Computed values

When YbNiGe (Pnma) is calculated with r2SCAN meta-GGA, the convex hull distance ΔE_hull is 0.0 meV atom⁻¹, the cohesive energy per atom is 4.22 eV/atom, the DOS at EF is 1.08 per eV per atom, the band-structure Sommerfeld coefficient γ_band is 7.65 mJ/(mol K²), the density ρ is 9.81 g cm⁻³ and the formation energy with SOC is -0.726 eV/atom.